DFT results

We ran DFT (PBEsol) on gamma-trisilicon tetranitride in Fd-3m (+1.6% uniaxial strain along [110], other dimensions held) and found that its hole mass (harmonic mean over directions) is 0.751 m_e, its energy relative to the unstrained cell is 4.346 meV/atom and its uniaxial stress, positive in tension is 10.63 GPa.
When trigonal Al₂B₆N₅P₃ in P3m1 (+2% uniaxial strain along [1-100], other dimensions held) is calculated with SevenNet-0 (machine-learned potential), the energy relative to the unstrained cell is -2.853 meV/atom and the uniaxial stress, positive in tension is -5.034 GPa.
We ran optB86b-vdW on monoclinic ZrMo₂O₈ (zirconium(IV) molybdate) in C2/m and found that its exfoliation energy is 30.2 meV/Å².
When neutral V_O (site 4 of 4) in monoclinic LiYW₂O₈ (lithium yttrium double tungstate) in P2/c (48-atom cell) is calculated with PBE0, the calculated widest gap near the Fermi level is 3.168 eV and the calculated gap between filled and empty levels is 2.697 eV.